Formula & Space group & Theory & Result \\
\hline
niobium palladium arsenide (Nb$_6$PdAs) & Pm-3, #200 & DFT (PBEsol) & conventional cell volume (Z = 1) 133.7 Å³ \\
Ir-Pt-Al compound Ir$_3$PtAl$_4$ & P2/m, #10 & r2SCAN meta-GGA & conventional cell volume 111.9 Å³; number of formula units Z 1 \\